First-principles data

Formula, Symmetry, Theory, Result
SrNi3(CO3)4, R32, r²SCAN+U, average Sr vibrational frequency ω_av 147 cm⁻¹; average Ni vibrational frequency ω_av 212 cm⁻¹; average C vibrational frequency ω_av 1013 cm⁻¹; average O vibrational frequency ω_av 531 cm⁻¹
RbMg4Sb3, P4/mmm, r²SCAN+rVV10, average Rb vibrational frequency ω_av 52 cm⁻¹; average Mg vibrational frequency ω_av 211 cm⁻¹; average Sb vibrational frequency ω_av 100 cm⁻¹
AgCrTiS4, I212121, r2SCAN meta-GGA, average Ag vibrational frequency ω_av 95 cm⁻¹; average Cr vibrational frequency ω_av 214 cm⁻¹; average Ti vibrational frequency ω_av 176 cm⁻¹; average S vibrational frequency ω_av 257 cm⁻¹
Ba3MgIrO6, R-3c, r2SCAN meta-GGA, mean vibrational frequency 274 cm⁻¹; first-moment Debye temperature 525 K; largest frequency gap in the phonon band structure 14 cm⁻¹; energy of zero-point lattice vibrations 50.9 meV/atom; isochoric specific heat capacity (298 K) 0.319 kJ/(kg K)
Li2HgGeSe4, I-42m, r²SCAN+rVV10, average Li vibrational frequency ω_av 348 cm⁻¹; average Hg vibrational frequency ω_av 57 cm⁻¹; average Ge vibrational frequency ω_av 202 cm⁻¹; average Se vibrational frequency ω_av 138 cm⁻¹
MgPdO3, R3c, r2SCAN meta-GGA, average Mg vibrational frequency ω_av 345 cm⁻¹; average Pd vibrational frequency ω_av 254 cm⁻¹; average O vibrational frequency ω_av 478 cm⁻¹
ZrGeSeS3, Cmc21, r²SCAN+rVV10, average Zr vibrational frequency ω_av 194 cm⁻¹; average Ge vibrational frequency ω_av 175 cm⁻¹; average Se vibrational frequency ω_av 154 cm⁻¹; average S vibrational frequency ω_av 251 cm⁻¹
RhSbP, P21/c, r2SCAN meta-GGA, average Rh vibrational frequency ω_av 198 cm⁻¹; average Sb vibrational frequency ω_av 151 cm⁻¹; average P vibrational frequency ω_av 325 cm⁻¹
BaMoO4, I41/amd, r2SCAN meta-GGA, average Ba vibrational frequency ω_av 103 cm⁻¹; average Mo vibrational frequency ω_av 292 cm⁻¹; average O vibrational frequency ω_av 408 cm⁻¹
weberite-type Dy3TaO7, C2221, r2SCAN meta-GGA, average Dy vibrational frequency ω_av 135 cm⁻¹; average Ta vibrational frequency ω_av 182 cm⁻¹; average O vibrational frequency ω_av 429 cm⁻¹
Ba4Mn3TiO12, R-3m, r²SCAN+U, average Ba vibrational frequency ω_av 110 cm⁻¹; average Mn vibrational frequency ω_av 335 cm⁻¹; average Ti vibrational frequency ω_av 277 cm⁻¹; average O vibrational frequency ω_av 410 cm⁻¹
beta-NiC2O4, -, r²SCAN+U, average Ni vibrational frequency ω_av 209 cm⁻¹; average C vibrational frequency ω_av 986 cm⁻¹; average O vibrational frequency ω_av 553 cm⁻¹